{"compound": "HfZrC2", "space_group": "P-3m1, no. 164", "method": "MACE-MPA-0 (machine-learned potential)", "energy per atom referenced to the P63/mmc atomic arrangement [meV per atom]": 6.825}